DyMgPd [P-62m], interstitial H by r²SCAN (remark: 4f moments left out) -> binding energy of a single interstitial H atom 0.44 eV, ΔV<sub>rel</sub>(H_i) 2.9 Å³, change in total magnetic moment of the cell on adding one H atom 0.00 μ_B
LaPd<sub>5</sub> intermetallic [#191], H interstitial by r²SCAN -> binding energy of a single interstitial H atom 0.21 eV, ΔV<sub>rel</sub>(H_i) -3.2 Å³, change in total magnetic moment of the cell on adding one H atom 0.00 μ_B
Y<sub>4</sub>Rh<sub>3</sub>Pt<sub>9</sub> intermetallic [#221], H interstitial by r²SCAN -> binding energy of a single interstitial H atom 0.64 eV, ΔV<sub>rel</sub>(H_i) 1.2 Å³, change in total magnetic moment of the cell on adding one H atom 6.68 μ_B